r2SCAN gives Y6RuSn2 in P-62m, #189 an energy above hull of 44 meV/atom, a cohesive energy of 4.77 eV/atom, a states at Fermi level of 0.47 per eV per atom, an unenhanced Sommerfeld coefficient of 9.90 mJ/(mol K²), a density of 5.81 g/cm³ and a formation energy with spin-orbit coupling of -0.598 eV/atom.
r2SCAN predicts that V2NiGe in P4/mmm has an energy above hull of 16 meV/atom, a cohesive energy of 4.82 eV/atom, a states at Fermi level of 0.47 per eV per atom, an unenhanced Sommerfeld coefficient of 4.40 mJ/(mol K²) and a density of 7.58 g/cm³.
r2SCAN gives Ti5TaIr2 in P-4m2, #115 an energy above hull of 0.0 meV/atom, a cohesive energy of 6.31 eV/atom, a states at Fermi level of 0.86 per eV per atom, an unenhanced Sommerfeld coefficient of 16.24 mJ/(mol K²), a density of 10.55 g/cm³ and a formation energy with spin-orbit coupling of -0.620 eV/atom.
r2SCAN gives Sc3HfP4 in Cmmm an energy above hull of 0.0 meV/atom, a cohesive energy of 5.65 eV/atom, a states at Fermi level of 0.20 per eV per atom, an unenhanced Sommerfeld coefficient of 3.76 mJ/(mol K²), a density of 4.91 g/cm³ and a formation energy with spin-orbit coupling of -1.654 eV/atom.
r2SCAN predicts that omega-zirconium (Zr) in P6/mmm, #191 has an energy above hull of 0.0 meV/atom, a cohesive energy of 5.69 eV/atom, a states at Fermi level of 0.87 per eV per atom, an unenhanced Sommerfeld coefficient of 2.04 mJ/(mol K²) and a density of 6.55 g/cm³. As measured, it has a density of 6.59 g/cm³ (ω). As measured, Zr (P63/mmc) has a cohesive energy of 6.25 eV per atom (0 K) and a Sommerfeld coefficient of 2.8 mJ/(mol K²) (normal state, high-purity sample, low-temperature calorimetry).
r2SCAN gives Fe2Ni3Al in Cmmm, #65 an energy above hull of 51 meV/atom, a cohesive energy of 4.73 eV/atom, a states at Fermi level of 0.51 per eV per atom, an unenhanced Sommerfeld coefficient of 7.26 mJ/(mol K²) and a density of 7.60 g/cm³.
r2SCAN gives Ca5InSn4 in P4/mmm, #123 an energy above hull of 74 meV/atom, a cohesive energy of 3.24 eV/atom, a states at Fermi level of 0.37 per eV per atom, an unenhanced Sommerfeld coefficient of 8.7 mJ/(mol K²), a density of 4.74 g/cm³ and a formation energy with spin-orbit coupling of -0.657 eV/atom.
r2SCAN gives Hf4Ni3Ir in Pm, #6 an energy above hull of 14 meV/atom, a cohesive energy of 6.44 eV/atom, a states at Fermi level of 0.63 per eV per atom, an unenhanced Sommerfeld coefficient of 11.92 mJ/(mol K²), a density of 13.51 g/cm³ and a formation energy with spin-orbit coupling of -0.634 eV/atom.
r2SCAN predicts that CaRhZnSi2 in I-4m2, #119 has an energy above hull of 61 meV/atom, a cohesive energy of 4.30 eV/atom, a states at Fermi level of 0.50 per eV per atom, an unenhanced Sommerfeld coefficient of 5.90 mJ/(mol K²) and a density of 5.21 g/cm³.
r2SCAN gives Zr4AuGeC2 in P-6m2, #187 an energy above hull of 77 meV/atom, a cohesive energy of 6.50 eV/atom, a states at Fermi level of 0.46 per eV per atom, an unenhanced Sommerfeld coefficient of 8.72 mJ/(mol K²), a density of 8.14 g/cm³ and a formation energy with spin-orbit coupling of -0.844 eV/atom.
r²SCAN+rVV10 gives BaZn2Bi2 in Pnma, #62 an energy above hull of 17 meV/atom, a cohesive energy of 2.63 eV/atom, a states at Fermi level of 0.02 per eV per atom, an unenhanced Sommerfeld coefficient of 0.25 mJ/(mol K²), a density of 7.83 g/cm³ and a formation energy with spin-orbit coupling of -0.472 eV/atom.
r2SCAN predicts that Y4Ga3Si in Pmm2 has an energy above hull of 2 meV/atom, a cohesive energy of 4.52 eV/atom, a states at Fermi level of 0.49 per eV per atom, an unenhanced Sommerfeld coefficient of 9.28 mJ/(mol K²) and a density of 5.27 g/cm³.